Al2FeV (I4/mmm) was studied in r2SCAN (remark: another spin order may be lower), where its total magnetic moment equals 3.70 μB per formula unit. Within r2SCAN, As2CoMn (P-3m1) is found to have a total magnetic moment of 4.3 μB per formula unit. rhombohedral EuFO was studied in r2SCAN (remark: the magnetic order is undecided), where its total magnetic moment equals 0.00 μB per formula unit. Within r²SCAN+rVV10, Li3NaS2 (P4/nmm) is found to have a total magnetic moment of 0.00 μB per formula unit. MgMnO6Ti2 (R3) was studied in r²SCAN+U, where its total magnetic moment equals 0.00 μB per formula unit. AuC2CrO6 (R-3) was studied in LDA (remark: doubtful; another spin order may be lower), where its total magnetic moment equals 3.0 μB per formula unit. Within HSE06, FeMn2Si (F-43m) (remark: not the ground state) is found to have a total magnetic moment of 10.96 μB per formula unit. CsCl-type MnNi was studied in r2SCAN, where its total magnetic moment equals 4.8 μB per formula unit. Within r2SCAN, Mg2RaSb2 (P-3m1) is found to have a total magnetic moment of 0.00 μB per formula unit. Ba2PdCu (P63/mmc) was studied in vdW-DF3-opt2, where its total magnetic moment equals 0.00 μB per formula unit. I2OV (Immm) was studied in r²SCAN+U+rVV10, where its total magnetic moment equals 0.00 μB per formula unit. Within r2SCAN, Fe8TaZr3 (R3m) is found to have a total magnetic moment of 14.62 μB per formula unit. Within DD-RSH-CAM, ilmenite-type MnGeO3 (R-3) is found to have a total magnetic moment of 0.00 μB per formula unit. La8SnAs5 (I-4) was studied in r²SCAN+rVV10, where its total magnetic moment equals 0.00 μB per formula unit. skutterudite Sn3Ir2Te3 (R-3) was studied in r²SCAN+rVV10, where its total magnetic moment equals 0.00 μB per formula unit. Within r2SCAN, Cr11NaO17 (R3m) (remark: another spin order may be lower) is found to have a total magnetic moment of 33.00 μB per formula unit. Within revTPSS, C3Nb2Zr (Immm) is found to have a total magnetic moment of 0.00 μB per formula unit. CrO (P42/mmc) was studied in LDA+U, where its total magnetic moment equals 0.00 μB per formula unit. BiNbSe2 (P-6m2) was studied in r²SCAN+rVV10, where its total magnetic moment equals 0.00 μB per formula unit. B5BiO9 (P1) was studied in r2SCAN, where its total magnetic moment equals 0.00 μB per formula unit. Within rSCAN, CoCu (P-3m1) (remark: other calculations of this phase find no net moment) is found to have a total magnetic moment of 1.81 μB per formula unit. UPt3 (P63/mmc) was studied in PBEsol+SOC (remark: doubtful), where its total magnetic moment equals 0.84 μB per formula unit. Zr2TiSe2 (I4/mmm) was studied in r²SCAN+rVV10, where its total magnetic moment equals 0.00 μB per formula unit. beta-Bi2O11Ti4 was studied in r2SCAN, where its total magnetic moment equals 0.00 μB per formula unit.